Ba2ScGeS5 (space group Cmc21, No. 36) by r2SCAN+rVV10 -> mean atoms-in-molecules (AIM) charge on Ba 1.49 e, mean atoms-in-molecules (AIM) charge on Sc 1.87 e, mean atoms-in-molecules (AIM) charge on Ge 1.09 e, mean atoms-in-molecules (AIM) charge on S -1.19 e
Sr2Ni5Zn12 (space group R-3m, No. 166) by r2SCAN meta-GGA -> L* 79, CIELAB a* 5, CIELAB yellow-blue coordinate b* 0.00, CIELAB chroma 5
chalcopyrite silver indium telluride by r2SCAN+rVV10 shifted to the HSE06 gap -> zero-frequency electronic refractive index 3.01, electronic contribution to the dielectric constant 9.04, index of refraction n for 589 nm light 3.57, long-wavelength birefringence 0.008, birefringence value (Δn) at λ = 589 nm 0.032, photon energy hν at the 1 per micron onset of direct absorption 1.09 eV [measured: refractive index = 3.4 (chalcopyrite), electronic permittivity = 6.48 (300 K, E perpendicular to [111])]
YAB (YAl3(BO3)4) (space group R32), Si on B's site, site 9e at 0.56 0 0.5 by HSE06 hybrid DFT (remark: further charges may be stable) -> (+/−) charge transition level above the VBM 5.34 eV, (+/−) charge transition level below the CBM 2.03 eV
ScRhCl6 (space group C2) by r2SCAN+rVV10 -> distance to the convex hull 17 meV/atom, cohesive energy per atom 3.95 eV atom⁻¹, volumetric mass density 3.20 g/cm³
LaZn2Al4 (space group Cmmm) by r2SCAN meta-GGA -> 5d orbital population per La atom (occupied states) 2.6, occupied La 5d band centre relative to E_F -2.42 eV, 4f orbital population per La atom (occupied states) 0.2, occupied La 4f band centre relative to E_F -1.45 eV, 3d orbital population per Zn atom (occupied states) 9.9, occupied Zn 3d band centre relative to E_F -7.87 eV
tetragonal NdOBr(001) with an orthorhombic SiS2(010) overlayer by r2SCAN+rVV10 with HSE06 band edges (remark: 4f levels left out) -> valence band discontinuity ΔE_v (positive if higher in SiS2) 0.411 eV, conduction band discontinuity ΔE_c (positive if higher in SiS2) -1.21 eV
CaCu6Au6 (space group Immm) by r2SCAN meta-GGA -> ε_2 at 0.5 eV excluding the intraband (Drude) term 121, ε_2 at 0.75 eV excluding the intraband (Drude) term 66, ε_2 at 1 eV excluding the intraband (Drude) term 36, ε_2 at 1.25 eV excluding the intraband (Drude) term 19, ε_2 at 1.5 eV excluding the intraband (Drude) term 12, ε_2 at 2 eV excluding the intraband (Drude) term 9.7
ScBr4 (space group C2/m, No. 12) by r2SCAN+rVV10 -> effective electron mass at 9° to the a direction 0.60 m0, electron effective mass along a direction 9° from the reciprocal axis c* 3.7 m0
Ti4SnSb (space group P-6m2, No. 187) by optB88-vdW (remark: doubtful: it includes the strain energy of another functional's geometry) -> ΔH_f -0.30 eV atom⁻¹
brucite magnesium hydroxide by PBE+D3 -> ΔH_f -1.79 eV atom⁻¹ [measured: formation enthalpy = -924.7 kJ/mol (trigonal, 298 K)]
Rb2LiLaH6 (space group Fm-3m, No. 225) by r2SCAN+U, at the ground state's structure -> Ce(III) 5d level depth below E_C (est.) 0.28 eV
Co2HfIn (space group P4/mmm, No. 123) by r2SCAN meta-GGA -> intraband plasma frequency 3.30 eV, √⟨v_F²⟩ 3.74 ×10⁵ m/s, ρ_0 × λ 18.9 ×10⁻¹⁶ Ω m², smallest intraband plasma frequency 1.80 eV, maximum plasma frequency 3.83 eV, resistivity–mean free path product along the best axis 14.1 ×10⁻¹⁶ Ω m²
(100) CuCd2InS4 surface (space group I-42m, No. 121), film thickness 5.6 Å by r2SCAN meta-GGA -> VBM depth below vacuum 5.06 eV
SnAs4Te7 (space group P-3m1, No. 164) by r2SCAN+rVV10 shifted to the HSE06 gap -> calculated absorption onset relative to the band gap 0.05 eV, photon energy hν at the 10 per micron onset of direct absorption 0.69 eV, optical absorption coefficient for vertical transitions at a wavelength of 589 nm 140 per μm, photovoltaic efficiency limit of a 0.5 μm film from direct optical transitions 10.6 %
(14-50) Bi3ScS6 surface (space group R-3, No. 148), 3 S termination above Bi2S, from the bulk band edges by r2SCAN+rVV10 -> conduction band minimum below the vacuum level 3.78 eV
BaCa2Au4 (space group Immm) by r2SCAN meta-GGA -> L* 77, CIELAB a* -5, CIELAB yellow-blue coordinate b* 7, CIELAB chroma 9
Ga6P3As2Sb (space group Pmm2), neutral Sb interstitial, 24-atom cell by r2SCAN meta-GGA -> calculated ε(lowest unoccupied) − ε(highest occupied) 0.000 eV
AgTlSnClF5 (space group P1, No. 1) by GGA-PBEsol -> bulk modulus 15 GPa
Sr2CePaO6 (space group P21/c, No. 14) by r2SCAN meta-GGA -> site-resolved magnetic moment (Ce) 0.93 Bohr magnetons
Ti4W2Al3C3 (space group C2/c, No. 15) by r2SCAN meta-GGA -> stiffness matrix element C46 0.0 GPa
Sr2PdAu (space group P21/m, No. 11) by r2SCAN meta-GGA -> stiffness matrix element C44 26.0 GPa, stiffness matrix element C55 19.4 GPa, stiffness matrix element C66 26.5 GPa, stiffness matrix element C15 0.3 GPa, stiffness matrix element C25 0.4 GPa, stiffness matrix element C35 1.2 GPa
Ni7Pt (space group Fm-3m, No. 225) by r2SCAN meta-GGA -> Bader volume averaged over Ni sites 10.6 Å^3, Bader volume averaged over Pt sites 16.1 Å^3
amorphous ZrSiO4, Hf on Zr's site, mean over sites by HSE06 hybrid DFT (remark: this method failed its lab check; a learned potential made the glass; the carrier often lies away from the defect) -> acceptor ionization energy (0/−) 5.07 eV, (0/−) charge transition level below the CBM 0.50 eV
Ti5FeRh4 (space group P4/mmm, No. 123) by r2SCAN meta-GGA -> intraband plasma frequency 3.77 eV, √⟨v_F²⟩ 3.39 ×10⁵ m/s, ρ_0 × λ 12.8 ×10⁻¹⁶ Ω m², smallest intraband plasma frequency 3.73 eV, maximum plasma frequency 3.85 eV, resistivity–mean free path product along the best axis 12.3 ×10⁻¹⁶ Ω m²
pyrite-type osmium disulfide (space group Pa-3, No. 205), hole-type charge carriers by r2SCAN with spin–orbit coupling (remark: The undoped crystal's own electrons and holes change the coefficient by 10 μV/K or more up to 10²⁰ per cm³ at 300 K, up to 10²¹ at 600 K and up to 10²¹ at 900 K, and the second set's often at heavier doping and lower temperature too. Those values, of which some even have their sign reversed, hang on the gap, and on giving electrons and holes the same relaxation time. r2SCAN usually makes a gap too narrow. HSE06 gives these bands a gap of 0.67 eV) -> Seebeck coefficient (1e+18 cm⁻³ doping, 300 K) -87 μV/K, Seebeck coefficient (1e+19 cm⁻³ doping, 300 K) 24 μV/K, Seebeck coefficient (1e+20 cm⁻³ doping, 300 K) 264 μV/K, Seebeck coefficient (1e+21 cm⁻³ doping, 300 K) 133 μV/K
CdHgMg5S7 (space group R3m, No. 160) by r2SCAN meta-GGA -> softest optical mode frequency at q = 0 (negative if unstable) 21.38 1/cm, mean electronic dielectric constant ε_∞ 4.487, static refractive index n(0) averaged over directions 2.118
NaAgS (space group Cmme) by TASK -> harmonic mean of the directional hole effective masses 0.917 m0
Y2Mg3Cu2 (space group C2/m, No. 12) by r2SCAN meta-GGA -> ε_1 at 633 nm -8.7, imaginary part of the dielectric constant at a wavelength of 633 nm 12
cubic Laves phase PuAl2 by r2SCAN meta-GGA -> electronic DOS at the Fermi energy 0.64 per eV per atom
TbErNCl3 (space group C2/m) by r2SCAN+rVV10 (remark: 4f levels left out) -> distance to the convex hull 1 meV/atom, volumetric mass density 5.64 g/cm³
In5P3As2 (space group Imm2) by r2SCAN meta-GGA -> volume per atom 26.8 Å^3/atom